{"compound": "Ga3AlAs2Sb2", "space_group": "R3m", "method": "MACE-MPA-0 (machine-learned potential)", "formation energy from the elements [eV atom⁻¹]": -0.2}
{"compound": "C4H7LiO6", "space_group": "No. 14", "method": "r2SCAN+rVV10", "formation energy from the elements [eV atom⁻¹]": -1.0}
{"compound": "Zr6NiBi2", "space_group": "No. 189", "method": "DFT (r2SCAN)", "formation energy from the elements [eV atom⁻¹]": -0.4}
{"compound": "Bi2OS2", "space_group": "No. 36", "method": "revTPSS", "remark": "doubtful: it includes the strain energy of another functional's geometry", "formation energy from the elements [eV atom⁻¹]": -0.7}
{"compound": "BaGa", "space_group": "No. 62", "method": "DFT (r2SCAN)", "formation energy from the elements [eV atom⁻¹]": -0.5}
{"compound": "CdGaSbS", "space_group": "No. 160", "method": "DFT (r2SCAN)", "formation energy from the elements [eV atom⁻¹]": -0.5}
{"compound": "Ba2Ca3Ge", "space_group": "No. 166", "method": "hybrid DFT (HSE06)", "formation energy from the elements [eV atom⁻¹]": -0.1}
{"compound": "Sr2MgAu", "space_group": "No. 123", "method": "DFT (PBEsol)", "formation energy from the elements [eV atom⁻¹]": -0.4}
{"compound": "BaMg2Ni3", "space_group": "No. 123", "method": "DFT (PBEsol)", "formation energy from the elements [eV atom⁻¹]": 0.1}
{"compound": "ordered CuTe0.5S1.5", "space_group": "No. 9", "method": "DFT (r2SCAN)", "formation energy from the elements [eV atom⁻¹]": -0.1}
{"compound": "Y2TiNi4Ge3", "space_group": "No. 115", "method": "DFT (r2SCAN)", "formation energy from the elements [eV atom⁻¹]": -0.7}
{"compound": "ordered MgSn0.5Ge0.5O3", "space_group": "No. 12", "system": "1 + 1 superlattice", "method": "MS0", "formation energy from the elements [eV atom⁻¹]": -2.1}
{"compound": "Y4CoSi2", "space_group": "No. 12", "method": "DFT (r2SCAN)", "formation energy from the elements [eV atom⁻¹]": -0.6}
{"compound": "Ni2Si (dinickel silicide)", "space_group": "No. 62", "expt.": "formation enthalpy -132 kJ/mol", "method": "B3LYP", "formation energy from the elements [eV atom⁻¹]": -0.4}
{"compound": "C28H24O4S4", "space_group": "No. 2", "method": "r2SCAN+rVV10", "formation energy from the elements [eV atom⁻¹]": -0.1}
{"compound": "MnNH·NH3", "space_group": "No. 14", "method": "r2SCAN+rVV10", "formation energy from the elements [eV atom⁻¹]": -0.4}
{"compound": "La6SnPbO4", "space_group": "No. 65", "method": "hybrid DFT (HSE06)", "formation energy from the elements [eV atom⁻¹]": -2.3}
{"compound": "Pd2HfGa", "space_group": "Fm-3m", "method": "rVV10", "formation energy from the elements [eV atom⁻¹]": -0.7}
{"compound": "SrO4 (strontium superoxide)", "space_group": "No. 15", "method": "SevenNet-l3i5 (machine-learned potential)", "formation energy from the elements [eV atom⁻¹]": -1.1}
{"compound": "YGaH6", "space_group": "No. 166", "method": "PET-MAD-S 1.6 (machine-learned potential)", "formation energy from the elements [eV atom⁻¹]": 0.0}
{"compound": "SrPtCu", "space_group": "No. 74", "method": "DFT (r2SCAN)", "formation energy from the elements [eV atom⁻¹]": -0.6}
{"compound": "NiSc2O5", "space_group": "No. 135", "method": "r2SCAN+U", "formation energy from the elements [eV atom⁻¹]": -2.7}
{"compound": "AgMo3O4(PO4)3", "space_group": "No. 2", "method": "r2SCAN+U", "formation energy from the elements [eV atom⁻¹]": -2.1}
{"compound": "ε-Cu3Sn", "space_group": "No. 63", "expt.": "Cu3Sn (phase not stated): formation enthalpy -8 kcal/mol (298 K)", "method": "DFT (PBE)", "formation energy from the elements [eV atom⁻¹]": 0.0}
{"compound": "Cs3Sn2I9", "space_group": "No. 164", "method": "r2SCAN+rVV10", "formation energy from the elements [eV atom⁻¹]": -1.1}
{"compound": "Ti3TaIn2", "space_group": "No. 123", "method": "DFT (r2SCAN)", "formation energy from the elements [eV atom⁻¹]": -0.2}
{"compound": "CuIn5S4Se4", "space_group": "No. 111", "method": "DFT (r2SCAN)", "formation energy from the elements [eV atom⁻¹]": -0.7}
{"compound": "Sc2NiZnC", "space_group": "No. 123", "method": "DFT (r2SCAN)", "formation energy from the elements [eV atom⁻¹]": -0.4}
{"compound": "CsDyZnTe3", "space_group": "No. 63", "method": "HSE06, corrected for spin-orbit coupling", "formation energy from the elements [eV atom⁻¹]": -1.3}
{"compound": "Sr2MgCu3Ge4", "space_group": "No. 115", "method": "DFT (r2SCAN)", "formation energy from the elements [eV atom⁻¹]": -0.4}
{"compound": "HgZnSeS", "space_group": "R3m", "method": "HSE06+D3", "formation energy from the elements [eV atom⁻¹]": -0.6}
{"compound": "ordered Mg2RhSn0.5Si0.5", "space_group": "No. 187", "method": "DFT (r2SCAN)", "formation energy from the elements [eV atom⁻¹]": -0.5}